{"compound": "K2SrPuO4", "space_group": "P2/m", "method": "r2SCAN", "Pu–O nearest-neighbor distance [angstrom]": 2.17, "Sr–O nearest-neighbor distance [angstrom]": 2.50, "K–O nearest-neighbor distance [angstrom]": 2.73}
{"compound": "ScTiAl2", "space_group": "#123", "method": "r2SCAN", "average Sc Bader charge [e]": 1.19, "average Ti Bader charge [e]": 0.81, "average Al Bader charge [e]": -1.00}
{"compound": "ordered Cd0.2Mg0.8S0.4Te0.6", "space_group": "#8", "method": "PBEsol", "remark": "doubtful", "hole effective mass (harmonic mean over directions) [m0]": 0.637}
{"compound": "FeGe4P4", "space_group": "#1", "method": "r2SCAN", "average Bader volume of Fe [Å3]": 11.6, "average Bader volume of Ge [Å3]": 16.1, "average Bader volume of P [Å3]": 20.0}
{"compound": "BaPd(SO4)2", "space_group": "C2/m", "system": "K on Ba's site", "method": "r2SCAN with HSE06 band edges", "remark": "further charges may be stable", "emission FWHM at 300 K for electron capture in charge state 0 [eV]": 0.61}
{"compound": "Y2FeAlC", "space_group": "#123", "method": "r2SCAN", "ΔHf [eV per atom]": -0.36}
{"compound": "TiPH", "space_group": "#187", "method": "r2SCAN", "Ti 3d partial density of states at the Fermi level per eV per Ti atom": 0.11, "P 3p partial density of states at the Fermi level per eV per P atom": 0.010, "H 1s partial density of states at the Fermi level per eV per H atom": 0.002}
{"compound": "InSnCrF6", "space_group": "#143", "method": "rVV10", "lowest zone-center optical phonon frequency (negative if imaginary) [cm^-1]": 54.72}
{"compound": "Na2Hf(OH)6", "space_group": "R-3", "system": "(10-14) surface, ending in H over OH, NaOH and O, from the bulk band edges", "method": "r2SCAN+rVV10", "CBM depth below vacuum [eV]": 0.29}
{"compound": "SrNbV2O8", "space_group": "#164", "method": "r2SCAN+U", "magnetic moment on the niobium atom [μB]": 0.21, "magnetic moment on the vanadium atom [μB]": 0.26}
{"compound": "HfPtSn", "space_group": "#216", "method": "r2SCAN", "Hf 5d electron count per atom (filled states)": 2.9, "VBM-referenced center of mass of the occupied Hf 5d partial DOS [eV]": -2.51, "Pt 5d electron count per atom (filled states)": 8.8, "VBM-referenced center of mass of the occupied Pt 5d partial DOS [eV]": -4.13, "Sn 5s electron count per atom (filled states)": 1.3, "VBM-referenced center of mass of the occupied Sn 5s partial DOS [eV]": -7.87}
{"compound": "HoTe2O5Cl", "space_group": "#2", "method": "r2SCAN+rVV10", "remark": "4f levels left out", "E_exf [meV Å⁻²]": 17.6, "energy of exfoliation [meV/atom]": 29, "single-layer ionisation potential [eV]": 7.08, "1L electron affinity [eV]": 3.76, "monolayer thickness excluding van der Waals radii [angstrom]": 8.40}
{"compound": "Ti4N5", "space_group": "#87", "system": "(100) slab", "method": "r2SCAN", "vacuum work function [eV]": 4.29}
{"compound": "ZrNbCAs", "space_group": "#164", "method": "r2SCAN", "remark": "metallic, and in good metals electrons carry most of the heat", "Pugh ratio (K/G)": 1.53, "longitudinal sound velocity [km s⁻¹]": 7.00, "transverse speed of sound [km s⁻¹]": 4.14, "average speed of sound [km s⁻¹]": 4.59, "ΘD [K]": 550, "glass limit of κ_lat [W/m-K]": 1.4}
{"compound": "CsLiTiO3", "space_group": "Cmcm", "method": "r2SCAN", "E above hull [meV/atom]": 31, "cohesive energy of the solid [eV per atom]": 5.29, "ρ [g/cm3]": 3.85}
{"compound": "LaHfIr2Zn", "space_group": "I-4m2", "method": "r2SCAN", "plasma frequency ωp [eV]": 3.64, "Fermi-surface rms average of vF [×10⁵ m/s]": 4.57, "ρ·λ [×10⁻¹⁶ Ω m²]": 18.2, "minimum plasma energy ħω_p [eV]": 3.57, "maximum Drude plasma frequency [eV]": 3.76, "product of bulk resistivity and mean free path (ρ0λ) along the optimal axis [×10⁻¹⁶ Ω m²]": 17.2}
{"compound": "h-BN", "space_group": "P63/mmc", "system": "B on N's site next to C on N's site", "method": "r2SCAN", "(0/1+) donor level above the valence band [eV]": 1.35, "(1−/0) acceptor level above the valence band [eV]": 2.57, "(2−/1−) double acceptor level above the valence band [eV]": 4.08}
{"compound": "Li3H3As2", "space_group": "#6", "method": "PET-OMat-S (machine-learned potential)", "ΔHf [eV per atom]": -0.28}
{"compound": "AlTe", "space_group": "#166", "method": "r2SCAN + spin-orbit coupling", "valence-band spin splitting [meV]": 0.00, "spin-splitting parameter α of the valence band [eV Å]": 0.00, "conduction-band spin splitting [meV]": 0.00, "spin-splitting coefficient αCB [eV Å]": 0.00}
{"compound": "MgSe2O6F2", "space_group": "#147", "method": "r2SCAN+rVV10", "G [GPa]": 16.9, "E [GPa]": 40.6, "Poisson's ratio (μ)": 0.20, "ρ [g/cm3]": 3.35, "bulk modulus B [GPa]": 22.4, "elastic anisotropy (universal index)": 1.2}
{"compound": "tetragonal Mo3B2(100) deposited on trigonal Mg3Nb6O11(01-12)", "method": "r2SCAN+rVV10", "shortest distance across the interface [angstrom]": 1.94, "interfacial dipole [eV]": 1.22}
{"compound": "Pt3AgB", "space_group": "#166", "method": "r2SCAN", "ΔHf [eV per atom]": -0.24}